DFT results

When Ni59Ti25Nb9Zr7 glass (at.%) is calculated with DFT (r2SCAN) (remark: a learned potential made the glass), the mass density ρ_m is 7.57 g/cm³.
When Na2ScRuO6 in Fm-3m is calculated with DFT-PBEsol, the crystallographic density D_x is 4.001 g/cm³, the mean distance to the closest neighbouring atom is 2.062 Å, the unit cell dimension a is 7.819 Å and the average distance from the Na site to its 12 nearest neighbors is 2.766 Å.